First-principles data

LDA run on C15 Mo2Zr finished: calculated energy gap = 0.00 eV; vs experiment: band gap = 0 eV (Laves, a metal, no gap)
HSE06 run on strontium gallium bromide (SrGa2Br8) (space group C2/m, #12) finished: calculated energy gap = 4.30 eV
PBEsol run on Sc6In4AlGa intermetallic (space group I4/mmm, #139) finished: calculated energy gap = 0.00 eV
r²SCAN run on cesium calcium uranium oxide (Cs4CaU3O12) (space group Im-3m, #229) finished: calculated energy gap = 2.13 eV
r²SCAN run on Ir2NbAl intermetallic (space group P4/mmm, #123) finished: calculated energy gap = 0.00 eV
LDA run on rhombohedral perovskite AlBiO3 finished: calculated energy gap = 2.82 eV
LDA (VWN) run on BaMg2LaCo (space group P4/mmm) finished: calculated energy gap = 0.00 eV
r²SCAN run on Nb4Ru5Ir4 intermetallic (space group I4/m, #87) finished: calculated energy gap = 0.00 eV
GW (G₀W₀@r2SCAN) run on silver zinc gallium telluride (AgZnGaTe3) (space group Cm, #8) finished: calculated energy gap = 1.11 eV
r²SCAN run on Sc2ZrInB (space group P4/mmm) finished: calculated energy gap = 0.00 eV
BEEF-vdW run on ScTiZr6Cu4 intermetallic (space group I4mm, #107), (001)-plane biaxial strain: +2.4% finished: calculated energy gap = 0.00 eV
RS-DDH run on BiCaSe2Br (space group C2/m, #12) finished: calculated energy gap = 2.39 eV
HSE06 run on Cs2Pt3S4 (space group Fmmm) finished: calculated energy gap = 2.64 eV
HSE06 run on C17H14AgClN2O5 (space group P2_1/m, #11) finished: calculated energy gap = 2.66 eV
r²SCAN run on LaYPd3 (space group Cmcm) finished: calculated energy gap = 0.00 eV
HSE06 run on EuFe2Cl8 (space group P2/c) finished: calculated energy gap = 1.18 eV